{"formula": "PuCoSrO5", "sg": "C2/c", "xc": "r²SCAN+U", "quadrupole coupling size (Co) [MHz]": 27.4, "highest NQR line (Co) [MHz]": 5.84}
{"formula": "CoBaN", "sg": "Pnma", "xc": "r2SCAN", "nearest neighbours (Co–N) [Å]": 1.76, "nearest neighbours (Ba–N) [Å]": 2.78}
{"formula": "Au2AgCu", "sg": "P4/mmm", "xc": "r2SCAN", "plasma energy [eV]": 8.5, "root mean square Fermi speed [×10⁶ m/s]": 1.28, "coupling weighted logarithmic mean phonon energy [meV]": 9.7, "coupling weighted root mean square phonon energy [meV]": 12, "lambda times mean square phonon energy [meV²]": 29, "phonon energy below which half of lambda lies [meV]": 9.9}
{"formula": "Cd5ZnSeS3Te2", "sg": "Cm", "case": "-3% biaxial strain in the (010) plane", "xc": "r²SCAN+D4", "volume [Å³ per atom]": 26.9}